| Compound | Method | Remark | Result |
|---|---|---|---|
| Ni(111) on SnO2(110) (rutile structure) | r²SCAN+rVV10 | this method failed a lab check: a work of adhesion's change between two substrates | interfacial work of separation 1.86 J/m²; metal–substrate work of adhesion Wa (not exceeding 2σ_metal) 1.86 J/m²; equilibrium wetting angle θeq 104 degrees |
| YH₂(111)/Bi₂GeTe₄(0001) junction | r²SCAN+rVV10 | this method failed a lab check: work of separation | interfacial work of separation 1.00 J/m² |
| Al₄C₃(0001)/Al₅C₃N(0001) junction | r²SCAN+rVV10 | - | interfacial work of separation 2.79 J/m²; shortest nearest-neighbour distance across the interface 2.16 Å; interface dipole barrier -0.0328 eV |
| CrSb(101̄0)/WSi₂(101) junction | r²SCAN+rVV10 | - | interfacial work of separation 2.04 J/m²; shortest nearest-neighbour distance across the interface 2.56 Å; work function of CrSb minus that of WSi₂ -0.21 eV |